Calculated properties

Task: estimate the r2SCAN+D4 result for silicon monosulfide (Cmc21).
Answer: lattice contribution to the thermal conductivity along a at room temperature (Boltzmann transport, r2SCAN functional) 16.34 W/m·K, κ_ph(300 K) parallel to b from the Peierls–Boltzmann equation at the r²SCAN level 0.98 W/m·K, κ_L along c at room temperature (r2SCAN-BTE) 13.98 W/m·K, four-phonon contribution to the total scattering rate of heat-carrying phonons at room temperature (BTE, r2SCAN) 22.7 %, phonon mean-free-path at a normalised accumulated thermal conductivity of 0.5 at room temperature (Peierls–Boltzmann equation, r²SCAN) 18.2 nm and average LTC at room temperature excluding isotope scattering, from r2SCAN Boltzmann transport calculations 10.56 W/m·K

Task: estimate the HSE result for vanadium on the Zn site in brannerite-type zinc metavanadate.
Answer: trap level E_t − E_v (+3/+2) 1.32 eV, trap depth E_c − E_t (+3/+2) 2.50 eV, trap level E_t − E_v (+2/+1) 1.79 eV, trap depth E_c − E_t (+2/+1) 2.03 eV, trap level E_t − E_v (+1/0) 3.13 eV and trap depth E_c − E_t (+1/0) 0.68 eV

Q: What does r²SCAN give for Sr3Sc2(SeO3)6 (R-3c)?
A: The shear modulus G is 25.7 GPa, the Young's modulus of elasticity is 65.4 GPa, the Poisson's ratio is 0.27, the volumetric mass density is 4.00 g/cm3, the bulk modulus B is 44.9 GPa and the universal anisotropy is 1.1.

Q: What does r²SCAN give for Y2(SeO4)3 (R-3c)?
A: The 4d orbital population per Y atom (occupied states) is 1.1, the occupied Y 4d band centre relative to the VBM is -3.02 eV, the 4p orbital population per Se atom (occupied states) is 1.3, the occupied Se 4p band centre relative to the VBM is -5.22 eV, the 2p orbital population per O atom (occupied states) is 4.9 and the occupied O 2p band centre relative to the VBM is -1.93 eV.

Q: What does r²SCAN give for NiPd3Pt12 (P4/mmm)?
A: The calculated E_g is 0.00 eV.

Q: What does r²SCAN give for Li4PdCd (Cmcm)?
A: The principal component of the electric field gradient at the palladium site is -5.82 ×10²¹ V/m², the EFG asymmetry parameter η at the Pd site is 0.19, the unsigned quadrupole coupling constant (QCC) of Pd is 92.8 MHz, the highest nuclear quadrupole resonance frequency of palladium is 27.6 MHz, the principal component of the electric field gradient at the cadmium site is -12.5 ×10²¹ V/m² and the EFG asymmetry parameter η at the Cd site is 0.02.

Task: estimate the r2SCAN+rVV10 result for MnInZrTe3 (Cmcm).
Answer: 3d orbital population per Mn atom (occupied states) 5.5, occupied Mn 3d band centre relative to E_F -3.41 eV, 5s orbital population per In atom (occupied states) 1.8, occupied In 5s band centre relative to E_F -4.10 eV, 5p orbital population per In atom (occupied states) 1.2 and 4d orbital population per Zr atom (occupied states) 3.0

Q: What does HSE06 + spin-orbit coupling give for n-type carriers in Mg3ZnO4 (Cmmm)?
A: The Seebeck coefficient at room temperature and a carrier concentration of 1e+18 cm⁻³ is -349 μV K⁻¹, the Seebeck coefficient at room temperature and a carrier concentration of 1e+19 cm⁻³ is -165 μV K⁻¹ and the Seebeck coefficient at room temperature and a carrier concentration of 1e+20 cm⁻³ is -46 μV K⁻¹.

Task: estimate the r2SCAN shifted to the HSE06 gap result for Ba2MgTeO6 (Fm-3m).
Answer: direct optical absorption onset E_onset at 10 μm⁻¹ 5.76 eV, linear absorption coefficient (direct transitions, 589 nm) 0.00 per μm and ideal solar cell efficiency for a 0.5 μm thick absorber with direct absorption only 0.0 %

Q: What does r²SCAN give for MgTaPtAu (P4mm) (3:3 superlattice)?
A: The volume per atom is 16.6 Å^3/atom.

Task: estimate the r²SCAN result for Hf5Ru4Au (P4/mmm).
Answer: ε″ (interband, 0.5 eV) 50, ε″ (interband, 0.75 eV) 35, ε″ (interband, 1 eV) 35, ε″ (interband, 1.25 eV) 30, ε″ (interband, 1.5 eV) 22 and ε″ (interband, 2 eV) 18

Q: What does r²SCAN give for Ti2GaAl2 (P4/m)?
A: The average QTAIM charge of Ti is 0.90 e, the average QTAIM charge of Ga is -1.14 e and the average QTAIM charge of Al is -0.33 e.